Zr2Ta2Mn3 [I4/mmm, #139] / r²SCAN / net magnetic moment 0.00 μB per formula unit
RhSn3F3 [R-3c, #167] / r²SCAN+rVV10 / net magnetic moment 0.00 μB per formula unit
Mg4CdS5 [Cmc2_1, #36] / r²SCAN / net magnetic moment 0.00 μB per formula unit
B20 FeGe / r²SCAN / net magnetic moment 0.00 μB per formula unit
MoFeGaC [P-3m1, #164] / HISS (remark: other calculations of this phase find no net moment) / net magnetic moment 2.62 μB per formula unit
YW4B [P21/m] / r²SCAN (remark: the magnetic order is undecided) / net magnetic moment 0.16 μB per formula unit
Al2GeVO6 [R-3, #148] / r²SCAN / net magnetic moment 0.00 μB per formula unit
Fe2OF3 [Amm2] / r²SCAN+U / net magnetic moment 1.00 μB per formula unit
CoPt3 [Pm-3m, #221] / PBEsol / net magnetic moment 2.74 μB per formula unit
Nb3Ir [Pm-3n] / revPBE / net magnetic moment 0.00 μB per formula unit
AcAsS [P4mm, #99] / r²SCAN+D4 / net magnetic moment 0.00 μB per formula unit
La2Al2TeSe5 [Amm2] / r²SCAN+D4 / net magnetic moment 0.00 μB per formula unit
LiAl3 [I4/mmm, #139] / r²SCAN / net magnetic moment 0.00 μB per formula unit
RuCu4Zn5 [Pmmm, #47] / r²SCAN / net magnetic moment 0.00 μB per formula unit
NaCaVO4 [Cmcm, #63] / r²SCAN / net magnetic moment 0.00 μB per formula unit
BaHg2ZnTe4 [I-42m, #121] / r²SCAN+rVV10 / net magnetic moment 0.00 μB per formula unit